Computed values

1. BaGd2O4 (space group Pnma): r²SCAN hole mass (along b) 4.5 m_e, hole mass (along c) 4.6 m_e, hole mass (along a) 12 m_e
2. C14H8N2S2 (space group P21/c): r2SCAN+rVV10 hole mass (along b) 0.74 m_e, hole mass (at 17° from the normal to the bc plane) 0.90 m_e
3. calcium zinc oxysulfide (space group Pnma): r²SCAN hole mass (along b) 0.29 m_e, hole mass (along c) 1.5 m_e, hole mass (along a) 2.9 m_e
4. Cu2FeScO4 (space group P-3m1): r2SCAN+U hole mass (in the ab plane) 2.7 m_e, hole mass (along c) 32 m_e
5. PbAlO(AsO4) (space group C2/c): r²SCAN hole mass (along b) 0.76 m_e, hole mass (at 5° from [101]) 2.1 m_e, hole mass (at 5° from [10−1]) 3.5 m_e
6. Hf2ZrNi4Sb4 (space group I-42m): r²SCAN hole mass (in the ab plane) 0.54 m_e, hole mass (along c) 2.6 m_e
7. C10H11NO2 (space group P-1): r2SCAN+rVV10 hole mass (at 17° from [111]) 2.8 m_e, hole mass (at 23° from [1−10]) 7.0 m_e, hole mass (at 22° from [110]) 13 m_e
8. C11H11ClO3 (space group P21): r2SCAN+rVV10 hole mass (at 28° from a) 14 m_e, hole mass (along [101]) 18 m_e, hole mass (along b) 31 m_e
9. Na3Sm3HfS8 (space group R-3m): r²SCAN hole mass (in the ab plane) 1.0 m_e, hole mass (along c) 1.7 m_e
10. CsCuMnSe2 (space group Cmme): r2SCAN+rVV10 hole mass (along a) 1.4 m_e, hole mass (along c) 2.2 m_e, hole mass (along b) 4.9 m_e
11. MgAu2(SO4)4 (space group Fdd2): r²SCAN hole mass (along a) 8.2 m_e, hole mass (along c) 13 m_e, hole mass (along b) 25 m_e
12. BaCoPaO5 (space group C2/c): r2SCAN+U hole mass (at 7° from [101]) 2.5 m_e, hole mass (along [10−1]) 11 m_e, hole mass (along b) 15 m_e
13. C16H6Cl2N4 (space group P21/c): r2SCAN+rVV10 hole mass (at 7° from a) 1.6 m_e, hole mass (at 7° from the normal to the ab plane) 7.7 m_e
14. ZrV(PO4)2 (space group C2/m): r2SCAN+U hole mass (along a) 20 m_e, hole mass (along b) 46 m_e
15. ordered VBr1.5Cl0.5 (space group C2/m): r2SCAN+U+rVV10 hole mass (along b) 3.0 m_e, hole mass (at 4° from c) 4.9 m_e, hole mass (at 4° from the normal to the bc plane) 45 m_e
16. Ba3WN4 (space group Pmn21): r²SCAN hole mass (along b) 1.2 m_e, hole mass (along a) 1.4 m_e, hole mass (along c) 2.5 m_e
17. Li2GdTmF8 (space group I-4): r²SCAN hole mass (in the ab plane) 22 m_e, hole mass (along c) 20 m_e
18. Cs3Ge2Cl9 (space group P3m1): r2SCAN+rVV10 hole mass (in the ab plane) 1.6 m_e, hole mass (along c) 10 m_e
19. RbFeSeS (space group Immm): r2SCAN+rVV10 hole mass (along b) 0.75 m_e, hole mass (along a) 0.91 m_e, hole mass (along c) 6.2 m_e
20. RbIrS2 (space group R3m): r²SCAN hole mass (in the ab plane) 0.88 m_e, hole mass (along c) 1.9 m_e
21. B3N3H3Br3 (space group Pnma): r2SCAN+rVV10 hole mass (along c) 1.4 m_e, hole mass (along b) 8.6 m_e, hole mass (along a) 11 m_e
22. MnVBr4 (space group P2/m): r2SCAN+U+rVV10 hole mass (at 15° from the normal to the bc plane) 5.1 m_e, hole mass (at 15° from c) 6.9 m_e, hole mass (along b) 15 m_e
23. LaYCu2O4 (space group P-3m1): r²SCAN hole mass (in the ab plane) 4.3 m_e, hole mass (along c) 3.9 m_e
24. PbCoPaO5 (space group C2/c): r2SCAN+U hole mass (at 4° from a) 1.8 m_e, hole mass (along b) 7.4 m_e, hole mass (at 4° from the normal to the ab plane) 8.7 m_e
25. C14H12F2MgO6 (space group P21/c): r2SCAN+rVV10 hole mass (along c) 19 m_e, hole mass (along b) 42 m_e
26. BaCa2V2O8 (space group R-3): r²SCAN hole mass (in the ab plane) 10 m_e, hole mass (along c) 3.0 m_e
27. KPrP4O12 (space group P21): r²SCAN hole mass (along b) 3.4 m_e, hole mass (at 4° from [10−1]) 6.7 m_e, hole mass (at 10° from [101]) 26 m_e
28. ZnIn2GeO6 (space group R3): r²SCAN hole mass (in the ab plane) 2.7 m_e, hole mass (along c) 3.4 m_e
29. BiCrO3 (space group P21/c): r2SCAN+U hole mass (at 8° from the normal to the ab plane) 1.6 m_e, hole mass (at 8° from a) 2.2 m_e, hole mass (along b) 6.3 m_e
30. K2TlAl3F12 (space group R-3m): r²SCAN hole mass (in the ab plane) 6.0 m_e, hole mass (along c) 12 m_e
31. C10H8Ag3ClN2O4S2 (space group C2/c): r2SCAN+rVV10 hole mass (at 10° from the normal to the ab plane) 1.2 m_e, hole mass (at 10° from a) 2.2 m_e
32. Na2NbO3F (space group P4/nmm): r²SCAN hole mass (in the ab plane) 1.1 m_e